DFT results

DFT-PBEsol predicts that Ta₈CP₃ in P422 has a volume of the unit cell (12 atoms) of 176.7 Å³.

DFT (r2SCAN) gives AlScNAs in R3m a volume of the unit cell (hexagonal axes) of 430.7 Å³ and a number of formula units Z of 6.

rMS-RPBEl gives V2CuSi in P4/mmm a volume of the unit cell of 50.16 Å³ and a number of formula units Z of 1.

EAM (force field) predicts that Pd₂NiCo₄Fe in Cm has a volume of the unit cell (Z = 4) of 392.8 Å³.

EAM (force field) predicts that AlAgCo in P3m1 has a volume of the unit cell (Z = 1) of 44.80 Å³.

DFT (r2SCAN) gives Ba5C2F2 in Cm a volume of the unit cell (18 atoms) of 653.6 Å³.

PET-OMAD-S (machine-learned potential) predicts that GeSiO4 in C2221 has a volume of the unit cell of 349.7 Å³, a number of formula units Z of 4 and a volume per atom of 14.57 Å³.

SevenNet-l3i5 (machine-learned potential) gives Ag₃SF₂ in Immm a volume of the unit cell of 197.7 Å³ and a number of formula units Z of 2.

r²SCAN+rVV10 gives NpTl₃Sb₃S₈ in R3̄m a volume of the unit cell (hexagonal axes, 45 atoms) of 1220 Å³ and a volume per atom of 27.10 Å³.

DFT (r2SCAN) gives GaCdSc₆C₂ in Fm3̄m a volume of the unit cell (Z = 4) of 733.6 Å³.

rev-vdW-DF2 gives PtTeSe in P3̄m1 a volume of the unit cell (Z = 4) of 273.1 Å³ and a volume per atom of 22.76 Å³.

DFT (r2SCAN) predicts that Mn₂NH in P3̄m1 has a volume of the unit cell (4 atoms) of 33.96 Å³.

rev-vdW-DF2 predicts that B3N2Sb in P-6m2 has a volume of the unit cell of 149.5 Å³ and a number of atoms in the cell of 12.

DFT-PBEsol gives Sn₂CGe in P6₃mc a volume of the unit cell of 174.3 Å³ and a number of atoms in the cell of 8.

DFT-PBE gives Fe₆SmSe₈ in R3̄ a volume of the unit cell (hexagonal axes) of 821.2 Å³ and a number of formula units Z of 3.

MACE-MPA-0 (machine-learned potential) gives Y2RuSi in P4/mmm a volume of the unit cell (Z = 1) of 83.53 Å³.